Q: What does r2SCAN give for orthorhombic NbCuSn (Pnma)?
A: The computed E_g^SOC is 0.00 eV.

Task: estimate the r2SCAN with HSE06 band edges result for a vanadium atom occupying a niobium lattice site in monoclinic Sr2NbN3 (C2/c) (remark: further charges may be stable).
Answer: ZPL for capture of a valence-band hole (initial charge state -1) 2.99 eV, Franck–Condon relaxation energy on hole trapping by the -1 charge state 0.40 eV, average phonon energy ⟨ħω⟩ for hole trapping at a defect of charge -1 75 meV, lower limit on the Huang–Rhys factor for hole capture by a center of charge -1 5.3, classical barrier for nonradiative hole capture in charge state -1 4.24 eV and luminescence peak if a centre of charge -1 captures a hole radiatively 2.59 eV

Task: estimate the r2SCAN+rVV10 result for the 121Sb Mössbauer spectrum of Na3Ba2SrBiSb2 (Amm2).
Answer: isomer shift (IS) at the Sb site relative to InSb 1.31 mm/s, electric quadrupole interaction parameter eQV_zz for antimony -1.35 mm/s, main component V_zz of the EFG tensor at Sb 3.09 ×10²¹ V/m² and electric field gradient asymmetry η at the antimony nucleus 0.96

Task: estimate the HSE06 result for the strontium vacancy in tetragonal STO (I4/mcm) (remark: sensitive to the host's soft mode; the perfect host can distort, which the reference lacks; shallow levels aren't counted).
Answer: min. stable charge state -2 e

Task: estimate the r2SCAN result for tetragonal MgSc4Al5 (P4/mmm) (-1.5% isotropic strain within the (001) plane).
Answer: density of states within about 0.2 eV of the Fermi energy 0.576 states/eV per atom, E(ε) − E(0) 1.636 meV per atom and average in-plane normal stress (+ tensile, − compressive) -0.788 GPa

Task: estimate the r2SCAN with HSE06 band edges result for a nitrogen atom occupying a sulfur lattice site in orthorhombic AgAlP2S6 (Fdd2) (16b (0.02 0.24 0.5), allowed μ_i giving the lowest defect E_form).
Answer: defect formation energy at mid-gap 1.45 eV

Q: What does r2SCAN give for tetragonal Ca2Rh3ZnGa4 (P-4m2)?
A: The main component V_zz of the EFG tensor at Ca is 1.81 ×10²¹ V/m², the electric field gradient asymmetry η at the calcium nucleus is 0.20, the Ca quadrupolar coupling constant C_Q (absolute value) is 1.79 MHz, the maximum calcium nuclear quadrupole resonance (NQR) frequency is 0.381 MHz, the main component V_zz of the EFG tensor at Zn is 3.63 ×10²¹ V/m² and the electric field gradient asymmetry η at the zinc nucleus is 0.00.

Q: What does r2SCAN give for orthorhombic TaNb2W2 (Cmcm)?
A: The ε_1 at 633 nm is -3.2 and the imaginary permittivity ε″ at 633 nm is 22.

Task: estimate the r2SCANh result for cubic copper vanadium telluride (P-43m).
Answer: computed minimum direct band gap 1.44 eV, computed E_g^SOC 1.15 eV, mass density 6.03 g/cm³ and E_compound − E_competing phases 11 meV per atom

Task: estimate the r2SCAN result for orthorhombic rhodium(III) sulfide (Pbcn) (temp. 600 K).
Answer: κ_L 9.9 W m-1 K-1, lattice thermal conductivity κ_pure of isotopically pure material 9.9 W m-1 K-1, lattice thermal conductivity at a grain size of 100 nm 6.3 W m-1 K-1, lattice component of thermal diffusivity 3.9 mm²/s, C_V per unit volume 2.53 MJ/(m³ K) and specific-heat-weighted anharmonic phonon linewidth in percent of frequency 0.90

Q: What does r2SCAN+U+rVV10 shifted to the HSE06 gap give for monoclinic KAgFeBr5 (C2/c)?
A: The principal refractive index at 589 nm (axis inclined 16° to c) is 1.94, the n (λ = 589 nm, E nearly ⊥ bc) is 2.04 and the n (λ = 589 nm, E at 15° to b) is 2.19.

Q: What does r2SCAN give for cubic thorium dodecaboride (Fm-3m)?
A: The total DOS at the Fermi energy calculated with SOC is 0.12 per eV per atom.

Task: estimate the r2SCAN result for orthorhombic TlV2SbO8 (Pnma).
Answer: E_form -2.07 eV per atom

Task: estimate the r2SCAN+U result for cubic Cu3Mn4ThO12 (Im-3).
Answer: computed E_g^SOC 0.00 eV

Task: estimate the r2SCAN result for Zr as a dilute alloying solute in monoclinic Mo3Al8 (C2/m) (remark: it replaces Mo; with a chemical potential of -0.94 eV for the replaced atom).
Answer: impurity solution energy relative to its pure element -0.39 eV

Q: What does r2SCAN give for orthorhombic Ca3Au2Ga9 (Immm)?
A: The bare conduction-electron plasma energy E_p is 3.90 eV, the lowest principal unscreened plasma frequency is 3.13 eV, the lowest plasmon energy is 13.59 eV, the Q_LSP (−ε′/ε″) at 633 nm is 0.20, the fraction of incident sunlight absorbed by an opaque specimen is 35 % and the T_lum (film thickness 10 nm) is 15 %.

Task: estimate the r2SCAN with HSE06 band edges result for interstitial H in Al2MoO6 (P42/mnm) (in the growth that favours it most) (remark: further charges may be stable).
Answer: defect formation energy at mid-gap -0.68 eV

Task: estimate the r2SCAN result for orthorhombic Sc3HfRh2 (Pmc21).
Answer: ε_2^inter(3 eV) 14 and ε_2^inter(5 eV) 9.4

Task: estimate the r2SCAN+rVV10 result for monoclinic Ba2Cu2ThTe5 (C2/m).
Answer: average QTAIM atomic volume of Ba 28.1 Å^3, average QTAIM atomic volume of Cu 16.3 Å^3, average QTAIM atomic volume of Th 23.4 Å^3 and average QTAIM atomic volume of Te 40.6 Å^3

Task: estimate the r2SCAN result for CsInTe2 (C2/c).
Answer: lattice constant a 12.553 Å, unit-cell parameter b 12.553 Å, length of lattice vector c 18.327 Å and β angle 99.85 degrees

Q: What does r2SCAN+U give for trigonal NaInUCl6 (P-31c)?
A: The magnetic moment is 0.22 μB per atom.

Task: estimate the r2SCAN result for orthorhombic iridium(III) sulfide (Pbcn).
Answer: binding energy per atom relative to free atoms 5.11 eV per atom
Experimentally, Ir2S3 (Pbcn) has a cohesive energy of 5.06 eV per atom.

Q: What does PET-OMAD-S (machine-learned potential) give for Ta2Hf3VC3 (P3m1)?
A: The frequency of the lowest Γ-point optical mode (negative values denote imaginary frequencies) is 44.39 cm^-1.

Task: estimate the r2SCAN+rVV10 result for Ta2B(101) grown on BaMg2Sb2(10-11) (remark: this method failed a lab check: work of separation).
Answer: work of separation 1.99 J m-2

Task: estimate the r2SCAN result for orthorhombic Sm3NbO4S3 (Pna21) (remark: 4f levels left out).
Answer: energy above hull (E_hull) 0.0 meV per atom and mass density 6.35 g/cm³

Q: What does vdW-DF3-opt1 give for BaSrCl4 (R-3m)?
A: The elastic stiffness coefficient c44 is 17.79 GPa, the polycrystalline Poisson's ratio ν (Hill average) is 0.340, the isotropic aggregate V_P is 4.014 km/s, the transverse wave speed c_T in a polycrystalline solid is 1.975 km/s and the elastic-constant Debye temperature T_D is 213.5 K.

Q: What does r2SCAN give for KLi3Mg4V4Si16O48 (P-1)?
A: The mass density is 2.78 g/cm³, the E_compound − E_competing phases is 20 meV per atom and the cohesive energy per atom is 6.08 eV per atom.

Q: What does r2SCAN + spin-orbit coupling give for orthorhombic Ca3SiO (Imma) (remark: The undoped crystal's own electrons and holes change the coefficient by 10 μV/K or more up to 10¹⁸ per cm³ at 600 K and up to 10¹⁹ at 900 K, and the second set's often at heavier doping and lower temperature too. Those values hang on the gap, and on giving electrons and holes the same relaxation time. r2SCAN usually makes a gap too narrow. HSE06 gives these bands a gap of 0.58 eV)?
A: The intrinsic a-axis conductivity per unit relaxation time (σ_a/τ) at room temperature is 0.0047 ×10¹⁸ per Ω m s, the intrinsic a-axis conductivity per unit relaxation time (σ_a/τ) at T = 600 K is 0.26 ×10¹⁸ per Ω m s, the intrinsic a-axis conductivity per unit relaxation time (σ_a/τ) at T = 900 K is 1.3 ×10¹⁸ per Ω m s, the undoped electrical conductivity over relaxation time along the b axis at room temperature is 0.0051 ×10¹⁸ per Ω m s, the undoped electrical conductivity over relaxation time along the b axis at 600 K is 0.28 ×10¹⁸ per Ω m s and the undoped electrical conductivity over relaxation time along the b axis at 900 K is 1.3 ×10¹⁸ per Ω m s.

Q: What does r2SCAN give for tetragonal Nb2VRh (P42/mmc)?
A: The PDOS(E_F) of niobium 4d orbitals per eV per atom of Nb is 0.58, the PDOS(E_F) of vanadium 3d orbitals per eV per atom of V is 1.17 and the PDOS(E_F) of rhodium 4d orbitals per eV per atom of Rh is 0.45.

Task: estimate the PET-OMat-S (machine-learned potential) result for trigonal Pd3AgCu2 (P-3m1) (+1.2% shear, axes [11-20] and [0001]).
Answer: frequency of the lowest Γ-point optical mode (negative values denote imaginary frequencies) 46.22 cm^-1

Task: estimate the r2SCAN result for monoclinic Ta5Nb4Rh2 (C2/m).
Answer: density of states at the Fermi level 0.56 per eV per atom

Q: What does r2SCAN+rVV10 with HSE06 band edges give for arsenic in an interstitial position in 2H-molybdenum disulphide (in the growth limit that most favours this defect)?
A: The defect formation energy ΔH_D,q (q = +1, E_F = E_V) is 3.74 eV, the defect formation energy ΔH_D,q (q = 0, E_F = E_V) is 4.57 eV, the defect formation energy ΔH_D,q (q = -1, E_F = E_V) is 5.18 eV and the defect formation energy ΔH_D,q (q = -2, E_F = E_V) is 6.98 eV.